LiAlSe2 [I-42d] by DFT-PBEsol (remark: without LO-TO splitting) → top optical phonon 375 cm⁻¹
intermetallic Au$_{4}$Ag$_{5}$ [I4/mmm], (110) surface, slab thickness = 12.2 Å by WC (remark: doubtful: it includes the strain energy of another functional's geometry) → surface energy 1.17 J/m²
WSi2 on AlN(000-1) by DFT-r2SCAN → interface energy 2.74 J/m²
MnFeO4 [P2/c] by r²SCAN+U → resistivity times mean free path along worst axis 87.6 ×10⁻¹⁶ Ω m², spin polarisation of current 100 %
SiH$_{2}$ [P2$_{1}$/m] by r²SCAN+rVV10 shifted to the HSE06 gap → refractive index at 589 nm (at 34° from a) 1.89, refractive index at 589 nm (at 41° from c) 2.04, refractive index at 589 nm (along b) 2.05
Ba$_{3}$Sc$_{4}$O$_{9}$ (barium scandium oxide) [R-3], at a temperature of 300 K by DFT-r2SCAN → frequency below which heat is carried (50%) 82 cm-1, frequency below which heat is carried (90%) 326 cm-1
MgGa$_{2}$Se$_{2}$S$_{2}$ [R-3m], selenium vacancy (VSe) by r²SCAN+rVV10 with HSE06 band edges (remark: further charges may be stable) → unpaired electrons (charge +2) 0.00, unpaired electrons (charge 0) 0.00, unpaired electrons (charge -1) 1, unpaired electrons (charge -2) 0.00
amorphous Al67Si16Ba12Sr5 oxide by r²SCAN+rVV10 (remark: a learned potential made the glass; this method failed its lab check; its conductivities tend to be low) → Allen-Feldman thermal conductivity (600 K) 1.14 W/(m K)
Sc$_{3}$GeN$_{2}$ [P6$_{3}$/mmc], pressurized to 6 GPa by DFT-r2SCAN → volume 13.6 Å³ per atom
Ti$_{3}$Mo$_{3}$B$_{4}$ (titanium molybdenum boride) [Amm2] by r²SCAN+DMFT at 600 K with a fixed double counting → magnetic ions' share of the states at the poorer edge of the gap by DMFT, taken as 0 if there is no gap or a wide band sets it 0.00 %
LaZnSi [P-6m2] by DFT-HSE06 (remark: without LO-TO splitting) → top optical phonon 321 cm⁻¹
intermetallic Cu$_{2}$ZrIn [Fm-3m] by DFT-r2SCAN → rms displacement along one axis at 298 K (Cu) 0.100 Å, rms displacement along one axis at 298 K (Zr) 0.075 Å, rms displacement along one axis at 298 K (In) 0.077 Å